r²SCAN predicts that PdRh6Fe (P4/mmm) has a conventional cell volume of 110.1 Å³, a number of atoms in the cell of 8 and a volume per atom of 13.76 Å³.
GGA-PBEsol gives ordered Zn0.2Cd0.8S0.8Se0.2 (Cm) a unit cell volume (20 atoms) of 484.6 Å³ and a volume per atom of 24.23 Å³.
OFR2 predicts that AlAg4Sc5 (P4/mmm) has a conventional cell volume of 194.4 Å³ and a number of formula units Z of 1.
LDA+U predicts that ordered Ba0.5Sr0.5MoO4 (I-4m2) has a unit cell volume (24 atoms) of 408.0 Å³ and a volume per atom of 17.00 Å³.
rev-vdW-DF2 gives Zn2MgCaSr2N4 (Amm2) a unit cell volume of 344.1 Å³ and a number of formula units Z of 2.
HSE predicts that PbGa2S2Se2 (Cccm) has a cell volume V (Z = 4) of 706.3 Å³ and a volume per atom of 25.22 Å³.
GGA-PBE gives Mn3Pr2Sb4S12 (Cm) a unit-cell volume (Z = 2) of 942.1 Å³.
GGA-PBEsol gives Pd4In3Al (P4/mmm) a volume of the conventional unit cell of 130.9 Å³, a number of formula units Z of 1 and a volume per atom of 16.36 Å³.